DFT results

Hf3Mn2Pd (P4/mmm) / PBEsol / average volume per atom 16 Å^3/atom
ScRh2 (Fd-3m) / r2SCAN / compression modulus 189 GPa
MgPdAuZn (F-43m) / r2SCAN / G 26.5 GPa / elastic modulus (E) 74.1 GPa / Poisson's ratio (μ) 0.40 / D_calc 10.5 g/cc / bulk modulus under hydrostatic loading 122 GPa / Ranganathan–Ostoja-Starzewski anisotropy index 13
Mg2TeSe (I-42d) / r2SCAN+rVV10 / E_f -1.2 eV atom⁻¹
CuMg2InS4 (I-42m), tin substituting for indium / r2SCAN with HSE06 band edges / ZPL (h⁺ capture at q = 0) 1.65 eV / lattice relaxation energy for hole capture by the 0 charge state 0.54 eV / average phonon energy for hole capture in charge state 0 29 meV / lower bound on the electron–phonon coupling strength (Huang–Rhys S) for hole capture at defect charge 0 18.4 / classical activation barrier to radiationless hole capture at a centre of charge 0 0.58 eV / photoluminescence peak energy for radiative recombination of a valence-band hole with the defect in charge state 0 1.12 eV
MoAsO4 (Pna21), gap: HSE06, wavelength: 589, thickness: 500 / an independent-particle absorption spectrum (r2SCAN+U, shifted to HSE06's gap) / computed absorption onset offset E_onset − Eg 0.21 eV / n at 589 nm 2.97 / Δn(589 nm) 0.965
chalcopyrite copper indium selenide, at 1 GPa / r2SCAN / lowest ω_opt(Γ) (< 0 if imaginary) 56.36 cm-1 / average lattice thermal conductivity at 300 K 7.775 W m-1 K-1 / basal-plane (⊥ c) lattice thermal conductivity at T = 300 K 7.790 W m-1 K-1 / lattice thermal conductivity parallel to c (300 K) 7.743 W m-1 K-1 / average κL at 300 K (isotopically pure) 7.825 W m-1 K-1; vs experiment: CuInSe2 (I-42d) at ambient pressure: thermal conductivity 0.086 W/(cm K), or 8.6 W/(m K) (273 K); CuInSe2 (chalcopyrite, I-42d) at ambient pressure: thermal conductivity 3.7 W/(m K) (300 K)
Ag4Sn3Se8 (R-3m) / r2SCAN+rVV10 / computed band-gap energy 0.0 eV